First-principles data

When K3Na8Fe(NO3)2(SO4)6·6H2O (R-3) is measured, the refractive index is 1.449 (ungemachite, at 589 nm, along c). With HSE06, we obtain for ungemachite (K3Na8Fe(NO3)2(SO4)6·6H2O) a high-frequency relative permittivity of 2.20, a refraction index of 1.48, a refractive index anisotropy (Δn) of 0.049, an electronic zero-frequency reflectivity R(0) of 0.038 and an electronic part of the polarisability (α_el) of 56.4 Å³ per formula unit.
Calculations on BiMg2InO6 (space group R3) with HSE06 yield a high-frequency relative permittivity of 4.21, a refraction index of 2.05, a refractive index anisotropy (Δn) of 0.021, an electronic zero-frequency reflectivity R(0) of 0.119 and an electronic part of the polarisability (α_el) of 14.5 Å³ per formula unit.